First-principles data

When Föppl-structure LiO is calculated with r2SCAN, the volume of the conventional unit cell is 63.69 Å³ and the number of atoms in the cell is 8. We ran optB88-vdW on MoTaW$_{4}$ (Cmmm, no. 65) and found that its cell volume (12 atoms) is 195.7 Å³ and its volume per atom is 16.31 Å³. When Al$_{4}$PAs$_{2}$Sb (Pmm2, no. 25) is calculated with GFN1-xTB (tight binding), the unit cell volume is 178.1 Å³ and the number of formula units Z is 1. We ran LDA on Al$_{2}$Te$_{3}$ (P$\bar{3}$m1, no. 164) and found that its unit cell volume (5 atoms) is 130.8 Å³.